At the HSE06 level, GeSi15C16 [I-43m] shows a ρ_calc of 3.43 g/cm^3 and a decomposition energy (negative if stable) of 27 meV per atom.
Measurements on GaAs (cubic, F-43m) find a density of 5.307 g/cm³ (single crystal). According to r²SCAN, gallium arsenide (GaAs) [P42/mnm] has a ρ_calc of 5.002 g/cm^3, an average nearest-neighbour interatomic distance of 2.437 Å, a lattice parameter along the a axis of 6.920 Å, a cell parameter along the c axis of 4.011 Å and an average distance from Ga to its 4 nearest neighbors of 2.459 Å.
When Ca3Al2N4 (monoclinic, second polymorph) is measured, the density is 3.166 g/cm³ (single crystal, calculated from X-ray cell). According to r²SCAN, beta-Ca3Al2N4 has a ρ_calc of 3.21 g/cm^3, a decomposition energy (negative if stable) of -10 meV per atom and a cohesive energy E_c of 4.96 eV per atom.
At the PBEsol level, Li5NiN2 [P-3m1] shows a ρ_calc of 2.36 g/cm^3, a decomposition energy (negative if stable) of 27 meV per atom and a density of states at the Fermi level of 0.28 per eV per atom.
Experiment gives Nb2C (hexagonal, P63/mmc) a cohesive energy of 8.1 eV per atom (atomization energy from thermochemical data at 298 K). Experiment gives Nb2C (phase not stated) a density of 7.8 g/cm³. At the r²SCAN+rVV10 level, Nb2C [Pnma] shows a ρ_calc of 7.83 g/cm^3, a decomposition energy (negative if stable) of -64 meV per atom, a cohesive energy E_c of 7.69 eV per atom and a density of states at the Fermi level of 0.20 per eV per atom.
According to r²SCAN+rVV10, melt-quenched amorphous InGaZnOx (In:Ga:Zn = 43:40:17) (remark: a learned potential made the glass) has a density d of 6.05 g/cm^3.
According to r²SCAN+rVV10, melt-quenched amorphous Ti0.42Bi0.33Nb0.25O1.96 (remark: a learned potential made the glass) has a volumetric mass density of 5.966 g/cm^3, a Young's modulus of elasticity of 80.435 GPa, an average cation coordination of 5.743, an avg. bond length of 2.083 Å and a ΔE_form of -2.643 eV per atom.
At the r²SCAN+rVV10 level, amorphous Si50B25Na25 oxide (remark: a learned potential made the glass; the cells have voids) shows a density d of 2.20 g/cm^3.
At the r²SCAN level, PdPtGa2 [P-3m1] shows a ρ_calc of 10.87 g/cm^3, a cohesive energy E_c of 4.48 eV per atom and a density of states at the Fermi level of 0.24 per eV per atom.
According to r²SCAN, Ga4AlP5 [Imm2] has a ρ_calc of 3.765 g/cm^3, an average nearest-neighbour interatomic distance of 2.361 Å, a lattice parameter along the a axis of 3.860 Å, a lattice constant b of 19.30 Å, a cell parameter along the c axis of 5.456 Å and an average distance from the P site to its 4 nearest neighbors of 2.363 Å.
According to r²SCAN+rVV10, Ti2Co2SnTe [P-4m2] has a ρ_calc of 7.66 g/cm^3, a decomposition energy (negative if stable) of -17 meV per atom and a cohesive energy E_c of 4.86 eV per atom.
According to r²SCAN, NiPb [P4/nmm] has a ρ_calc of 10.62 g/cm^3, a decomposition energy (negative if stable) of 47 meV per atom, a cohesive energy E_c of 3.69 eV per atom and a density of states at the Fermi level of 0.80 per eV per atom.
According to r²SCAN+rVV10, La2Si3O9 [P63/m] has a ρ_calc of 4.23 g/cm^3, a decomposition energy (negative if stable) of 56 meV per atom and a cohesive energy E_c of 6.83 eV per atom.
At the PBEsol level, indium arsenate (InAsO4) [I41/a] shows a ρ_calc of 6.422 g/cm^3, an average nearest-neighbour interatomic distance of 1.807 Å, a lattice parameter along the a axis of 4.856 Å, a cell parameter along the c axis of 11.13 Å and an average distance from the In site to its 8 nearest neighbors of 2.285 Å.
As measured, AlO(OH) (Pnma) has a density of 3.4 g/cm³ (diaspore). At the r²SCAN level, diaspore (aluminum oxyhydroxide) shows a ρ_calc of 3.38 g/cm^3, a decomposition energy (negative if stable) of -22 meV per atom and a cohesive energy E_c of 5.40 eV per atom.
According to r²SCAN+rVV10, TlMgPO4·6H2O [Pmn21] has a ρ_calc of 3.12 g/cm^3, a decomposition energy (negative if stable) of -4 meV per atom and a cohesive energy E_c of 4.04 eV per atom.